Task: estimate the LDA result for a sheet of MoSeTe (P63mc) (1 layer).
Answer: cleavage energy Ecl 0.3 J m-2

Task: estimate the r2SCAN's bands fitted to HSE06's (with spin-orbit coupling) result for LiH (P63/mmc, hexagonal) (temperature: 600, bands: hse06, carriers: holes, doping: 20).
Answer: Eg of the adopted band structure in HSE06 with spin-orbit interaction 4.63 eV

Task: estimate the PBE result for HfTiN2 (P4/mmm).
Answer: density of states within about 0.4 eV of the Fermi energy 0.386 states/eV per atom

Q: What does LDA give for a sheet of Ge2P2Te (two layers, turned 180°, P over a deeper P)?
A: The density of states within about 0.2 eV of the Fermi energy is 0.380 states/eV per atom.

Task: estimate the r2SCAN result for MoCoB2 (Pnma).
Answer: maximum local magnetic moment 0.44 μ_B, magnetisation μ0M 0.00 T, magnitude of the spin polarization at the Fermi level 0.0 % and energetic preference for ferromagnetism over the lowest-lying alternative ordering -3 meV per magnetic atom

Task: estimate the PBE result for ZrGeC2 (R3m) (remark: doubtful: it includes the strain energy of another functional's geometry).
Answer: heat of formation 0.2 eV atom⁻¹

Task: estimate the r2SCAN+U result for CrO (R-3m, rhombohedral).
Answer: atomic volume 12 A^3/atom

Task: estimate the PBE result for Lu2Pt2Sn (P42/mnm, tetragonal).
Answer: heat of formation -1.1 eV atom⁻¹